Computed values

Ca2BeN2 (I4/mmm) | r²SCAN | unit cell volume: 144.5 Å³ | number of formula units Z: 2 | volume per atom: 14.45 Å³
nickel disilicide (Fm-3m) | BEEF-vdW | conventional cell volume (Z = 4): 161.4 Å³ | volume per atom: 13.45 Å³
Hf3Cu4Ge2 (P-62m) | LDA | cell volume (9 atoms): 132.7 Å³
YHfSb (P4/nmm) | GGA-PBEsol | volume of the unit cell (Z = 2): 145.3 Å³
delta-YH2 (Fm-3m) | r²SCAN | unit-cell volume (Z = 4): 140.8 Å³ | volume per atom: 11.73 Å³
LaAu4Cd3 (P4/mmm) | PET-OMat-S (machine-learned potential) | unit-cell volume: 193.1 Å³ | number of atoms in the cell: 8
LaIn3(BO3)4 (R32) | r²SCAN | unit cell volume (hexagonal axes): 693.6 Å³ | number of atoms in the cell: 60 | volume per atom: 11.56 Å³
Ag3Cu3SnBi (Pmm2) | PET-OMat-S (machine-learned potential) | unit cell volume (8 atoms): 144.7 Å³
hcp Ta (P63/mmc) | GGA-PBEsol | unit cell volume (2 atoms): 36.10 Å³ | volume per atom: 18.05 Å³
VWTiRu (F-43m) | PET-OMAD-S (machine-learned potential) | unit cell volume (16 atoms): 227.5 Å³ | volume per atom: 14.22 Å³
LaRuGe3 (Pm-3n) | r²SCAN | cell volume: 772.4 Å³ | number of formula units Z: 8
WMoSe6 (Pmma) | PBE+D3(BJ) | volume of the conventional unit cell: 513.3 Å³ | number of formula units Z: 2